Crystal & Symmetry & Case & Theory & Remark & Result \\
\hline
YCoO$_3$ (yttrium cobaltite) & #62 & negative charge carriers (e⁻) & HSE06 with spin–orbit coupling & - & maximum power factor divided by relaxation time at room temperature 28 ×10¹⁰ W/(m K² s); maximum power factor divided by relaxation time at 600 K 64 ×10¹⁰ W/(m K² s); maximum power factor divided by relaxation time at 900 K 91 ×10¹⁰ W/(m K² s) \\
BiInSe3 & R3m & electrons & r²SCAN with spin–orbit coupling & The undoped crystal's own electrons and holes change the coefficient by 10 μV/K or more up to 10¹⁸ per cm³ at 600 K and up to 10¹⁹ at 900 K, and the second set's often at heavier doping and lower temperature too. Those values hang on the gap, and on giving electrons and holes the same relaxation time. r2SCAN usually makes a gap too narrow. HSE06 gives these bands a gap of 0.64 eV & maximum power factor divided by relaxation time at room temperature with a Seebeck coefficient magnitude of at least 100 μV/K 2.0 ×10¹⁰ W/(m K² s); maximum power factor divided by relaxation time at 600 K with a Seebeck coefficient magnitude of at least 100 μV/K 22 ×10¹⁰ W/(m K² s) \\
Al4SiO8 & C2/m & holes & HSE06 with spin–orbit coupling & The holes are so heavy that they may hop rather than move in bands, which the calculation assumes & maximum power factor divided by relaxation time at room temperature 8.0 ×10¹⁰ W/(m K² s); maximum power factor divided by relaxation time at 600 K 13 ×10¹⁰ W/(m K² s); maximum power factor divided by relaxation time at 900 K 16 ×10¹⁰ W/(m K² s) \\
Ba$_3$PtAl$_{10}$O$_{20}$ & #12 & valence-band holes & HSE06 with spin–orbit coupling & - & maximum power factor divided by relaxation time at room temperature 6.3 ×10¹⁰ W/(m K² s); maximum power factor divided by relaxation time at 600 K 7.3 ×10¹⁰ W/(m K² s); maximum power factor divided by relaxation time at 900 K 6.7 ×10¹⁰ W/(m K² s) \\
SmRh$_3$C & #221 & negative charge carriers (e⁻) & r²SCAN with spin–orbit coupling & The undoped crystal's own electrons and holes change the coefficient by 10 μV/K or more up to 10²¹ per cm³ at 300 K, up to 10²¹ at 600 K and up to 10²¹ at 900 K, and the second set's often at heavier doping and lower temperature too. Those values hang on the overlap, and on giving electrons and holes the same relaxation time. r2SCAN can close a real gap. In the DFT code and without spin-orbit coupling, HSE06 gives these bands no gap & maximum power factor divided by relaxation time at room temperature 0.90 ×10¹⁰ W/(m K² s); maximum power factor divided by relaxation time at 600 K 3.5 ×10¹⁰ W/(m K² s); maximum power factor divided by relaxation time at 900 K 6.6 ×10¹⁰ W/(m K² s) \\
LaMgAuP$_2$ & #156 & valence-band holes & HSE06 with spin–orbit coupling & - & maximum power factor divided by relaxation time at room temperature 5.8 ×10¹⁰ W/(m K² s); maximum power factor divided by relaxation time at 600 K 16 ×10¹⁰ W/(m K² s); maximum power factor divided by relaxation time at 900 K 28 ×10¹⁰ W/(m K² s) \\
RhAsTe & P213 & holes & r²SCAN with spin–orbit coupling & The undoped crystal's own electrons and holes change the coefficient by 10 μV/K or more up to 10¹⁸ per cm³ at 600 K and up to 10¹⁹ at 900 K, and the second set's often at heavier doping and lower temperature too. Those values hang on the gap, and on giving electrons and holes the same relaxation time. r2SCAN usually makes a gap too narrow. HSE06 gives these bands a gap of 0.96 eV & maximum power factor divided by relaxation time at room temperature 24 ×10¹⁰ W/(m K² s); maximum power factor divided by relaxation time at 600 K 62 ×10¹⁰ W/(m K² s); maximum power factor divided by relaxation time at 900 K 89 ×10¹⁰ W/(m K² s) \\
Ba$_2$SrTe$_3$ & #164 & valence-band holes & HSE06 with spin–orbit coupling & - & maximum power factor divided by relaxation time at room temperature 5.8 ×10¹⁰ W/(m K² s); maximum power factor divided by relaxation time at 600 K 15 ×10¹⁰ W/(m K² s) \\
Ca$_3$AlAs$_3$ & #62 & negative charge carriers (e⁻) & HSE06 with spin–orbit coupling & - & maximum power factor divided by relaxation time at room temperature 4.8 ×10¹⁰ W/(m K² s); maximum power factor divided by relaxation time at 600 K 13 ×10¹⁰ W/(m K² s); maximum power factor divided by relaxation time at 900 K 22 ×10¹⁰ W/(m K² s) \\
Ba$_3$Ir$_2$H$_{12}$ & #164 & valence-band holes & r²SCAN with spin–orbit coupling & The holes are so heavy that they may hop rather than move in bands, which the calculation assumes & maximum power factor divided by relaxation time at room temperature 4.5 ×10¹⁰ W/(m K² s); maximum power factor divided by relaxation time at 600 K 3.8 ×10¹⁰ W/(m K² s); maximum power factor divided by relaxation time at 900 K 2.9 ×10¹⁰ W/(m K² s) \\
Ba$_2$ZnBiSb & #36 & negative charge carriers (e⁻) & r²SCAN with spin–orbit coupling & The undoped crystal's own electrons and holes change the coefficient by 10 μV/K or more up to 10¹⁹ per cm³ at 600 K and up to 10¹⁹ at 900 K, and the second set's often at heavier doping and lower temperature too. Those values hang on the gap, and on giving electrons and holes the same relaxation time. r2SCAN usually makes a gap too narrow. HSE06 gives these bands a gap of 0.25 eV & maximum power factor divided by relaxation time at room temperature 3.7 ×10¹⁰ W/(m K² s); maximum power factor divided by relaxation time at 600 K 11 ×10¹⁰ W/(m K² s); maximum power factor divided by relaxation time at 900 K 19 ×10¹⁰ W/(m K² s) \\
K$_2$Al$_2$O$_3$F$_2$ & #12 & valence-band holes & r²SCAN with spin–orbit coupling & - & maximum power factor divided by relaxation time at room temperature 11 ×10¹⁰ W/(m K² s); maximum power factor divided by relaxation time at 600 K 15 ×10¹⁰ W/(m K² s); maximum power factor divided by relaxation time at 900 K 17 ×10¹⁰ W/(m K² s) \\
SrGa2Te4 & Cccm & holes & HSE06 with spin–orbit coupling & - & maximum power factor divided by relaxation time at 600 K with a Seebeck coefficient magnitude of at least 100 μV/K 16 ×10¹⁰ W/(m K² s) \\
Rb$_2$PbCl$_6$ (rubidium hexachloroplumbate) & #225 & negative charge carriers (e⁻) & r²SCAN with spin–orbit coupling & - & maximum power factor divided by relaxation time at room temperature 2.5 ×10¹⁰ W/(m K² s); maximum power factor divided by relaxation time at 600 K 6.8 ×10¹⁰ W/(m K² s); maximum power factor divided by relaxation time at 900 K 12 ×10¹⁰ W/(m K² s) \\
Ba$_3$ZnNb$_2$O$_9$ (barium zinc niobate) & #164 & negative charge carriers (e⁻) & r²SCAN with spin–orbit coupling & - & maximum power factor divided by relaxation time at room temperature 22 ×10¹⁰ W/(m K² s); maximum power factor divided by relaxation time at 600 K 48 ×10¹⁰ W/(m K² s); maximum power factor divided by relaxation time at 900 K 66 ×10¹⁰ W/(m K² s) \\
CaGe(PO$_4$)$_2$ & #15 & valence-band holes & r²SCAN with spin–orbit coupling & - & maximum power factor divided by relaxation time at room temperature 9.2 ×10¹⁰ W/(m K² s); maximum power factor divided by relaxation time at 600 K 22 ×10¹⁰ W/(m K² s); maximum power factor divided by relaxation time at 900 K 29 ×10¹⁰ W/(m K² s) \\